Computed values

Pd2Ta3 (I4/mmm, tetragonal) ((001) biaxial strain, ε = -2%) was studied in r²SCAN, where its perpendicular strain ε_⊥ along the (001) normal equals 2.926 %.
Within r2SCAN+U+rVV10, Ge2MoF8 (P-1, triclinic) is found to have a Ge 4s orbital occupancy per atom of 1.7, an occupied Ge 4s band center relative to the valence band maximum of -4.14 eV, a Ge 4p orbital occupancy per atom of 0.9, an occupied Ge 4p band center relative to the valence band maximum of -4.00 eV, a Mo 4d orbital occupancy per atom of 3.4 and an occupied Mo 4d band center relative to the valence band maximum of -3.91 eV.
Within r2SCAN+rVV10, a hexagonal MoSe2 (0001)/trigonal AgScSe2 (10-10) junction is found to have a work of separation W_sep of 0.256 J/m², a minimum atom–atom distance between film and substrate of 3.37 angstrom and a dipole potential step across the interface of -0.0267 eV.
Within HSE06, InSmBa2Se5 (Cmc2_1, orthorhombic) (geometry optimized at the r²SCAN+rVV10 level) (remark: 4f levels left out) is found to have a calculated bandgap of 1.97 eV.
Ni2B (I4/mcm, tetragonal) ((001) biaxial strain, ε = -2%) was studied in v2-sregTM, where its average DOS within approximately ±0.2 eV of the Fermi level equals 0.557 states/eV per atom.
Ga4MnO8 (C2/m, monoclinic) was studied in r2SCAN+U, where its one-dimensional rms displacement of Mn atoms at 0 K equals 0.034 angstrom, its one-dimensional rms displacement of Ga atoms at 0 K equals 0.036 angstrom and its one-dimensional rms displacement of O atoms at 0 K equals 0.053 angstrom.
NbHfZrN3 (P3m1, trigonal) ((0001) biaxial strain, ε = -0.75%) was studied in GGA-PBEsol, where its frequency of the lowest Γ-point optical mode (negative values denote imaginary frequencies) equals 125.6 cm^-1.
TaMnLaSrO6 (Pc, monoclinic) (calculated at 600 K) was studied in r2SCAN+U, where its third-order force as a percentage of the second-order force for classical thermal displacements equals 21, its % of heat-carrying phonon scattering from 4ph processes equals 13 and its percentage of κ_lat carried by phonon coherences equals 36.